Compound; Symmetry; Method; Real part ε1 of the complex permittivity for 633 nm light; Imaginary dielectric function ε2(633 nm)
Sr2InGa3; Fmmm; r²SCAN; -2.6; 17
La3Mg3Ir2Au; P-62m; r²SCAN; -4.1; 21
NbVPt6; P4/mmm; r²SCAN; 12; 39
Ni21SnB20; Pm-3m; r²SCAN; -4.5; 13
Y4Rh7As6; Im-3m; r²SCAN; 5.1; 22
ScPt6Cu; P4/mmm; r²SCAN; 0.47; 22
MgRu6P4; P-6m2; r²SCAN; 3.6; 24
Y3Ga2Si2; C2/m; r²SCAN; 7.9; 16
Hf4PN3; P63/mmc; r²SCAN; -14; 31
ordered Mg2PtIn0.5Al0.5; P-6m2; r²SCAN; 2.6; 18
Y2IrCu2; C2/c; r²SCAN; 0.61; 18
PdPtB; Fdd2; r²SCAN; -1.9; 18